SrLaO4 in Cm, +2.25% biaxial strain in the (100) plane by DFT (PBEsol) (remark: without LO-TO splitting) => top optical phonon 1021 cm⁻¹
cubic PdSi₂ (palladium silicide) in No. 225, constrained to the NiSi₂ lattice by HSE06 hybrid DFT (remark: without LO-TO splitting) => top optical phonon 401 cm⁻¹